Calculated properties

With r2SCAN, we obtain for Hf$_{3}$TiN$_{4}$ (space group Pm-3m) a unit cell volume (8 atoms) of 88.70 Å³.
Calculations on CoCuGa$_{2}$Ge (space group P3m1) with r2SCAN yield a unit cell volume (Z = 1) of 70.65 Å³ and a volume per atom of 14.13 Å³.
With r2SCAN+U, we obtain for Li$_{2}$NiSn(PO$_{4}$)$_{2}$ (space group P2$_{1}$/m) a unit cell volume (28 atoms) of 333.5 Å³ and a volume per atom of 11.91 Å³.
Calculations on Ga$_{4}$As$_{3}$P (space group Pmm2) with PBEsol yield a unit cell volume of 176.0 Å³, a number of formula units Z of 1 and a volume per atom of 22.00 Å³.
With TM, we obtain for YInS$_{2}$ (space group R-3m) a unit cell volume (hexagonal axes, Z = 3) of 299.7 Å³ and a volume per atom of 24.97 Å³.
Calculations on Lu2O2S (space group P-3m1) with r2SCAN+rVV10 yield a unit cell volume of 76.00 Å³ and a number of formula units Z of 1.
Calculations on SnSi2CGe2 (space group P3m1) with PBE yield a unit cell volume (Z = 1) of 120.0 Å³ and a volume per atom of 20.01 Å³.
With r2SCAN+U, we obtain for BaNi$_{2}$O$_{6}$ (space group P-31m) a unit cell volume of 118.2 Å³ and a number of atoms in the cell of 9.
With HSEsol+SOC, we obtain for Mg$_{6}$In$_{2}$N (space group Fm-3m) a unit cell volume (Z = 4) of 681.4 Å³.
Calculations on KCuAu2S2 (space group C2/m) with r2SCAN yield a unit cell volume of 306.6 Å³ and a number of atoms in the cell of 12.
With r2SCAN, we obtain for Mo5B5Sb (space group Cmmm) a unit cell volume (44 atoms) of 542.5 Å³.
Calculations on In$_{3}$Ga$_{2}$AlN$_{6}$ (space group Pmm2) with PET-OMat-S (machine-learned potential) yield a unit cell volume of 162.9 Å³ and a number of atoms in the cell of 12.
With r2SCAN, we obtain for FeSeS (space group P2$_{1}$/c) a unit cell volume of 179.3 Å³ and a number of atoms in the cell of 12.
Calculations on PuNaRb2Br6 (space group P2_1/c, monoclinic) with r2SCAN+rVV10 yield a unit cell volume of 691.2 Å³, a number of atoms in the cell of 20 and a volume per atom of 34.56 Å³.
Calculations on Pt$_{2}$Si (diplatinum silicide) (space group P6$_{3}$/mmc) with rSCAN yield a unit cell volume (Z = 2) of 89.90 Å³.
Calculations on HfGeSnSiO8 (space group I-4m2) with r2SCAN yield a unit cell volume (Z = 2) of 267.1 Å³ and a volume per atom of 11.13 Å³.
With PBEsol, we obtain for ZrTi2CoSi4 (space group Pmm2) a unit cell volume of 116.3 Å³ and a number of atoms in the cell of 8.
Calculations on YBaTe2H (space group P4/mmm, tetragonal) with SG4 yield a unit cell volume (Z = 1) of 149.5 Å³ and a volume per atom of 29.90 Å³.
Calculations on Ba$_{2}$HfP$_{2}$N$_{6}$ (space group R-3m) with r2SCAN yield a unit cell volume (hexagonal axes) of 495.0 Å³ and a number of atoms in the cell of 33.
Calculations on Ho$_{2}$NiBi$_{2}$ (space group P-4m2) with r2SCAN yield a unit cell volume (Z = 1) of 128.8 Å³.
With LDA, we obtain for SnGe8Si3 (space group P3m1) a unit cell volume of 269.3 Å³ and a number of formula units Z of 1.
Calculations on Pd2Pt3Ag4 (space group Fmm2) with MACE-MPA-0 (machine-learned potential) yield a unit cell volume of 591.8 Å³ and a number of formula units Z of 4.
With r2SCAN, we obtain for ZrGeSi$_{2}$O$_{8}$ (space group P3m1) a unit cell volume of 250.8 Å³ and a number of formula units Z of 1.
Calculations on Y3Si2 (space group R-3m) with r2SCAN+rVV10 yield a unit cell volume (hexagonal axes, Z = 3) of 445.3 Å³.
Calculations on PbSiTeO6 (space group P312) with r2SCAN+rVV10 yield a unit cell volume of 116.5 Å³ and a number of formula units Z of 1.
Calculations on ScAuSi (space group F-43m) with r2SCAN yield a unit cell volume of 233.9 Å³, a number of atoms in the cell of 12 and a volume per atom of 19.49 Å³.
Calculations on La$_{2}$Zn$_{2}$Al$_{4}$SiGe (space group Amm2) with PET-OMAD-S (machine-learned potential) yield a unit cell volume of 380.9 Å³ and a number of atoms in the cell of 20.
With vdW-DF-cx, we obtain for Rb2LiSb (space group F-43m) a unit cell volume of 532.4 Å³, a number of atoms in the cell of 16 and a volume per atom of 33.27 Å³.
With r2SCAN+rVV10, we obtain for YBi22MoAs8Se24 (space group P1) a unit cell volume of 1634 Å³ and a number of formula units Z of 1.
Calculations on Ga2AsBi (space group I-42d) with optPBE-vdW yield a unit cell volume of 456.8 Å³ and a number of formula units Z of 4.
Calculations on InLaTe$_{2}$ (space group R3m) with PBEsol yield a unit cell volume (hexagonal axes) of 430.0 Å³, a number of atoms in the cell of 12 and a volume per atom of 35.83 Å³.
Calculations on W$_{3}$Sb$_{2}$O$_{12}$ (space group P2$_{1}$/c) with HSE06 yield a unit cell volume of 1053 Å³, a number of formula units Z of 4 and a volume per atom of 15.49 Å³.